Within HSE06, rhombohedral Ba2FeLi (R3m, #160) (remark: not the ground state) is found to have a magnetic moment per formula unit of 3.00 μB.
Within r²SCAN, tetragonal NiPd4Zn3 (P4/mmm, #123) is found to have a magnetic moment per formula unit of 0.68 μB.
orthorhombic BaAg2GeTe4 (I222, #23) was studied in HSE06, where its magnetic moment per formula unit equals 0.00 μB.
monoclinic Y4US7 (Cm, #8) was studied in r²SCAN, where its magnetic moment per formula unit equals 0.00 μB.
TiNiPdPt (I-4m2) was studied in r²SCAN, where its magnetic moment per formula unit equals 0.21 μB.
WC-type niobium mononitride (P-6m2, #187) was studied in r²SCAN, where its magnetic moment per formula unit equals 0.00 μB.
Within r²SCAN, tetragonal lanthanum vanadate (LaVO4) (I4_1/a, #88) is found to have a magnetic moment per formula unit of 0.00 μB.
Within r2SCANh, monoclinic Mg11PtW12O48 (P2, #3) is found to have a magnetic moment per formula unit of 0.00 μB.
Within r²SCAN, LaIr2B2C (I4/mmm) is found to have a magnetic moment per formula unit of 0.00 μB.
monoclinic Rb3Sc2NpTe6 (C2/m, #12) was studied in r2SCAN+rVV10, where its magnetic moment per formula unit equals 0.00 μB.
Within r²SCAN, DyNiTl (P-62m) (remark: 4f moments left out) is found to have a magnetic moment per formula unit of 0.00 μB.
cubic Co3ZnN (Pm-3m, #221) was studied in r²SCAN, where its magnetic moment per formula unit equals 3.56 μB.